{"compound": "SrAgGe₂ (strontium silver germanide)", "space_group": "P2₁/m", "method": "r2SCAN meta-GGA", "L* value": 72, "a* value": -2, "b* value": -5, "CIE 1976 a,b chroma": 5}
{"compound": "Ti₅Fe₄Ga intermetallic", "space_group": "P4/mmm", "method": "r2SCAN meta-GGA", "L* value": 76, "a* value": 1, "b* value": 2, "CIE 1976 a,b chroma": 2}
{"compound": "Ca3Pd3Al8", "space_group": "C2/m", "method": "r2SCAN meta-GGA", "L* value": 82, "a* value": -1, "b* value": 5, "CIE 1976 a,b chroma": 5}
{"compound": "Co₃Al₄ intermetallic", "space_group": "R-3m", "method": "r2SCAN meta-GGA", "L* value": 75, "a* value": 3, "b* value": 9, "CIE 1976 a,b chroma": 10}
{"compound": "Sr₂Cu₂SbAs", "space_group": "P-6m2", "method": "r2SCAN meta-GGA", "L* value": 76, "a* value": -3, "b* value": 3, "CIE 1976 a,b chroma": 4}
{"compound": "YPtGe", "space_group": "Pnma", "method": "r2SCAN meta-GGA", "L* value": 71, "a* value": -1, "b* value": 5, "CIE 1976 a,b chroma": 5}
{"compound": "ScPt2In", "space_group": "Fm-3m", "method": "r2SCAN meta-GGA", "L* value": 75, "a* value": 18, "b* value": 24, "CIE 1976 a,b chroma": 30}
{"compound": "Ti₃PtN (titanium platinum nitride)", "space_group": "Imma", "method": "r2SCAN meta-GGA", "L* value": 75, "a* value": 2, "b* value": 4, "CIE 1976 a,b chroma": 5}
{"compound": "CuIn2Te4", "space_group": "C2/m", "method": "r2SCAN+rVV10", "L* value": 67, "a* value": -1, "b* value": -5, "CIE 1976 a,b chroma": 5}
{"compound": "ScPdIn₂ intermetallic", "space_group": "Cmcm", "method": "r2SCAN meta-GGA", "L* value": 77, "a* value": -2, "b* value": 2, "CIE 1976 a,b chroma": 2}
{"compound": "AcRuSiH", "space_group": "P4/nmm", "method": "r2SCAN meta-GGA", "L* value": 71, "a* value": -7, "b* value": 8, "CIE 1976 a,b chroma": 11}
{"compound": "Pd₃B (palladium boride)", "space_group": "Pnma", "method": "r2SCAN meta-GGA", "L* value": 81, "a* value": 2, "b* value": 5, "CIE 1976 a,b chroma": 5}
{"compound": "K3ScZr2S6", "space_group": "C2/m", "method": "r2SCAN meta-GGA", "L* value": 46, "a* value": 3, "b* value": -19, "CIE 1976 a,b chroma": 19}
{"compound": "Ba2CuAl", "space_group": "R3m", "method": "r2SCAN+rVV10", "L* value": 83, "a* value": -5, "b* value": 15, "CIE 1976 a,b chroma": 16}
{"compound": "ScNiPt4Ga2", "space_group": "P4/mmm", "method": "r2SCAN meta-GGA", "L* value": 78, "a* value": 0.00, "b* value": 3, "CIE 1976 a,b chroma": 3}
{"compound": "Ba₃Zn₈Ga₃ intermetallic", "space_group": "C2/m", "method": "r2SCAN meta-GGA", "L* value": 81, "a* value": -1, "b* value": -2, "CIE 1976 a,b chroma": 2}